Calculated properties

[r2SCAN] SrPd2GeSb (space group P4/nmm): computed band gap = 0.00 eV
[r2SCAN] Zr3Ti2Pt3 (space group P63/mcm): computed band gap = 0.00 eV